Computed values

| Crystal | Space group | Theory | Remark | Result |
|---|---|---|---|---|
| BaRuOF₄ | Pbcm | DFT (r2SCAN) | - | unit cell volume 395.4 Å³; number of formula units Z 4; volume per atom 14.12 Å³ |
| CaMgTi₂O₆ | P2₁/m | DFT (r2SCAN) | - | volume of the conventional unit cell (Z = 2) 211.0 Å³; volume per atom 10.55 Å³ |
| HfZr₃Pd₆Ag₂ | I4mm | SevenNet-0 (machine-learned potential) | - | unit-cell volume 429.5 Å³; number of atoms in the cell 24 |
| SbB₅N₆ | P3m1 | GFN1-xTB (tight binding) | - | unit-cell volume (Z = 1) 88.84 Å³ |
| Sc₂ZrNiCu₂Al₂Ga | Amm2 | PET-OMat-S (machine-learned potential) | doubtful: it relaxed to a cell whose proportions differ from the given one's by over 8% | volume of the conventional unit cell (18 atoms) 295.4 Å³ |
| TiNb₅Ge₂ | Amm2 | r2SCAN+D3(BJ)-ATM | - | volume of the unit cell 267.4 Å³; number of formula units Z 2 |
| MnFe | Pm3̄m | DFT (r2SCAN) | doubtful | unit cell volume (2 atoms) 26.72 Å³ |
| ScIrGe | Pnma | DFT (PBE) | - | volume of the conventional unit cell (12 atoms) 203.2 Å³ |
| LiHgSeH | R3̄m | DFT (r2SCAN) | - | cell volume V (hexagonal axes) 446.0 Å³; number of formula units Z 6 |
| CrRh₂ | Cmcm | DFT (r2SCAN) | - | unit cell volume 155.1 Å³; number of formula units Z 4 |
| GaNbCN | P-6m2 | DFT (r2SCAN) | - | cell volume (Z = 2) 84.67 Å³ |
| ZnSnSb₂ | F4̄3m | r2SCAN+rVV10 | - | volume of the unit cell 1985 Å³; number of formula units Z 16 |
| Zr₃GaBiN₂ | Imm2 | DFT (r2SCAN) | - | unit-cell volume (Z = 4) 466.8 Å³ |
| Ti4N3O | Cmmm | TM | - | volume of the conventional unit cell (16 atoms) 154.2 Å³; volume per atom 9.634 Å³ |
| cryolite-type Na₃YCl₆ | - | r2SCAN+rVV10 | - | volume of the conventional unit cell 486.2 Å³; number of atoms in the cell 20 |
| Mg₂LaSi₂ | P4/mmm | PET-OMAD-S (machine-learned potential) | - | volume of the unit cell (Z = 1) 105.1 Å³ |